DFT results

compound  symmetry  method  refractive index at long wavelengths  electronic permittivity  refractive index at 589 nm  birefringence at long wavelengths  birefringence at 589 nm  onset of direct absorption at 1 per μm [eV]
trigonal RhNaKCl6  P312  r2SCAN+rVV10 shifted to the HSE06 gap  2.04  4.18  2.63  0.073  1.433  1.50